{"formula": "ordered GeZr0.5Ti0.5O3", "sg": "Pmm2, orthorhombic", "xc": "MACE-MPA-0 (machine-learned potential)", "remark": "doubtful: it relaxed to a cell whose proportions differ from the given one's by over 8%", "unit cell volume [Å³]": 138.2, "number of atoms in the cell": 10, "volume per atom [Å³]": 13.82}
{"formula": "CFe4OZn4", "sg": "Pmmm, orthorhombic", "xc": "PBEsol", "conventional cell volume [Å³]": 121.1, "number of atoms in the cell": 10, "volume per atom [Å³]": 12.11}
{"formula": "fcc Ir", "sg": "Fm-3m, cubic", "xc": "PBE", "volume of the conventional unit cell [Å³]": 58.06, "number of atoms in the cell": 4, "volume per atom [Å³]": 14.51}
{"formula": "Sr4TaVN2O6", "sg": "Amm2", "xc": "r2SCAN", "cell volume V (28 atoms) [Å³]": 396.6}
{"formula": "CoIn4La", "sg": "Pmma, orthorhombic", "xc": "r2SCAN", "unit-cell volume (Z = 2) [Å³]": 273.4}
{"formula": "Al2O7Si2", "sg": "C2/m, monoclinic", "xc": "r2SCAN", "unit cell volume [Å³]": 215.0, "number of formula units Z": 2, "volume per atom [Å³]": 9.773}
{"formula": "O3SrZr", "sg": "P63/mmc, hexagonal", "xc": "r2SCAN", "conventional cell volume [Å³]": 444.6, "number of formula units Z": 6, "volume per atom [Å³]": 14.82}
{"formula": "MgPd2Zr", "sg": "Cmcm, orthorhombic", "xc": "HSE06", "unit cell volume (16 atoms) [Å³]": 285.4}
{"formula": "ordered GaSb0.5As0.5", "sg": "P3m1, trigonal", "xc": "PBEsol", "unit cell volume [Å³]": 102.5, "number of atoms in the cell": 4}
{"formula": "AuNiRh4Zn6", "sg": "I4/mmm, tetragonal", "xc": "MACE-MPA-0 (machine-learned potential)", "unit-cell volume (Z = 2) [Å³]": 334.6}
{"formula": "AgC2GaV4", "sg": "P-6m2, hexagonal", "xc": "r2SCAN", "cell volume V (8 atoms) [Å³]": 97.07, "volume per atom [Å³]": 12.13}
{"formula": "AsI2Sc2", "sg": "R-3m, rhombohedral", "xc": "optB86b-vdW", "volume of the unit cell (hexagonal axes, 15 atoms) [Å³]": 410.6}
{"formula": "K2NiO3", "sg": "Pnma", "xc": "r²SCAN+U", "volume of the unit cell [Å³]": 361.7, "number of formula units Z": 4}
{"formula": "F6LiSb", "sg": "Fm-3m, cubic", "xc": "PET-MAD-S 1.6 (machine-learned potential)", "unit cell volume [Å³]": 475.3, "number of formula units Z": 4}
{"formula": "cubic Bi2O7Sn2", "xc": "MACE-MPA-0 (machine-learned potential)", "volume of the unit cell [Å³]": 1229, "number of formula units Z": 8, "volume per atom [Å³]": 13.96}
{"formula": "Mo2SSi", "sg": "P-6m2, hexagonal", "xc": "PBE", "unit cell volume [Å³]": 59.04, "number of formula units Z": 1}